Simulation summary

Calculations on tetragonal Ga₂Rh₅Ti in I4/mmm with DFT-r2SCAN yield a unit-cell volume (Z = 2) of 220.6 Å³.

Calculations on trigonal HfNbS₄ in P-3m1 with r²SCAN+rVV10 yield a cell volume V (12 atoms) of 251.1 Å³.

With DFT-r2SCAN, we obtain for monoclinic In₃Sc₂Te₆Y in C2/m a cell volume V (Z = 2) of 766.1 Å³ and a volume per atom of 31.92 Å³.

Calculations on orthorhombic Ca₂CuGa₃ in Pmm2 with DFT-r2SCAN yield a cell volume of 126.1 Å³ and a number of atoms in the cell of 6.

With PET-OMAD-S (machine-learned potential), we obtain for Sr2OTe in P4/nmm a unit cell volume of 210.2 Å³ and a number of atoms in the cell of 8.

Calculations on trigonal Bi₂CaMg₂ in P-3m1 with WC yield a unit cell volume of 148.8 Å³ and a number of atoms in the cell of 5.

Calculations on triclinic Cu₂₃Lu₂₄O₇₂Sb in P-1 with r²SCAN+U yield a cell volume of 1309 Å³ and a number of formula units Z of 1.

With r²SCAN+D3(BJ)-ATM, we obtain for monoclinic Br₂Cl₄KNaTe in C2 a unit-cell volume of 574.3 Å³ and a number of formula units Z of 2.